Computed values

With r2SCAN+rVV10, we obtain for MnH2Se2 [C2/m, monoclinic] a ΔE_hull of 23 meV/atom, an atomisation energy per atom of 3.10 eV per atom, a DOS at the Fermi level of 0.09 per eV per atom, a bare electronic specific heat coefficient γ of 1.05 mJ/(mol K²) and a D_calc of 3.83 g/cm3.

With r2SCAN+rVV10, we obtain for LaAg2SnSe4 [P2/m] a ΔE_hull of 87 meV/atom, an atomisation energy per atom of 3.97 eV per atom, a DOS at the Fermi level of 0.18 per eV per atom, a bare electronic specific heat coefficient γ of 3.44 mJ/(mol K²), a D_calc of 6.73 g/cm3 and a DFT+SOC formation energy of -0.864 eV per atom.

Calculations on Sc4SiAsTe2 [P2/m, monoclinic] with r²SCAN yield a ΔE_hull of 21 meV/atom, an atomisation energy per atom of 4.84 eV per atom, a DOS at the Fermi level of 0.33 per eV per atom, a bare electronic specific heat coefficient γ of 6.16 mJ/(mol K²), a D_calc of 4.85 g/cm3 and a DFT+SOC formation energy of -1.308 eV per atom.

Calculations on TaV4W3 [Pmmm, orthorhombic] with r²SCAN yield a ΔE_hull of 73 meV/atom, an atomisation energy per atom of 6.37 eV per atom, a DOS at the Fermi level of 1.03 per eV per atom, a bare electronic specific heat coefficient γ of 19.36 mJ/(mol K²), a D_calc of 13.21 g/cm3 and a DFT+SOC formation energy of -0.048 eV per atom.